r²SCAN gives the (101) surface of CuAuSn in I4/mmm (ending in half a plane of Cu over Sn) a surface energy σ of 0.96 J/m^2.
DFT-LDA predicts that the (10-10) surface of LaC8 in P6/mmm (8.6 Å film) (remark: doubtful: it includes the strain energy of another functional's geometry) has a surface energy σ of 2.88 J/m^2.
r²SCAN gives a (001)-oriented surface of ZrMoN in P4/nmm a surface energy σ of 1.48 J/m^2.
r²SCAN gives a (111)-oriented surface of Zn₂SiO₄ in Fddd a surface energy σ of 0.68 J/m^2.